DFT results

At the HSE06, as a correction to r²SCAN+rVV10 level, the (001) surface of SrH2S4 (P-1) shows a surface HSE06 ionisation potential (IP) for the lowest-energy facet of 5.98 eV and a surface EA (HSE06) of 3.43 eV.